Within DFT (r2SCAN), La₂MgPt₃P₄ (No. 115) is found to have a cell volume V of 185.3 Å³ and a number of formula units Z of 1.
Zr₂NiGe (No. 11) was studied in HSEsol, where its cell volume V (Z = 2) equals 138.9 Å³.